Calculated properties

Crystal & Symmetry & Theory & Result \\
\hline
CaMn2P2 & P-3m1 & PET-OMat-S (machine-learned potential) & unit-cell volume (5 atoms) 85.00 Å³ \\
CoCs3Br5 & I4/mcm, No. 140 & SevenNet-0 (machine-learned potential) & cell volume 1495 Å³; number of formula units Z 4 \\
Ti2InS & R3m & DFT (r2SCAN) & conventional cell volume (hexagonal axes, Z = 3) 212.2 Å³ \\
Ti7HfN8 & Fm-3m, No. 225 & DFT (r2SCAN) & unit cell volume 625.9 Å³; number of formula units Z 4 \\
ordered Sr0.5Ca0.5SnO3 & Imm2, No. 44 & DFT (LDA) & conventional cell volume (20 atoms) 251.7 Å³ \\
PdCo2Fe2Ni2 & Pm, No. 6 & EAM (force field) & cell volume (14 atoms) 165.4 Å³; volume per atom 11.81 Å³ \\
MoTa2N3 & Pmc21, No. 26 & PET-MAD-S 1.6 (machine-learned potential) & unit cell volume (Z = 2) 134.3 Å³ \\
Al3MgBa & F222, No. 22 & DFT (r2SCAN) & conventional cell volume 504.4 Å³; number of atoms in the cell 20 \\
AlTiOs2 & Fm-3m, No. 225 & DFT (r2SCAN) & conventional cell volume 225.3 Å³; number of formula units Z 4 \\
Ag8Pd & P-3m1 & GFN1-xTB (tight binding) & unit cell volume 166.9 Å³; number of atoms in the cell 9 \\
cubic Laves phase Al2Ca & - & DFT-PBEsol & unit-cell volume 498.9 Å³; number of atoms in the cell 24; volume per atom 20.79 Å³ \\
ZrSrO2Te & P4/mmm, No. 123 & MACE-MPA-0 (machine-learned potential) & cell volume V (Z = 1) 107.5 Å³ \\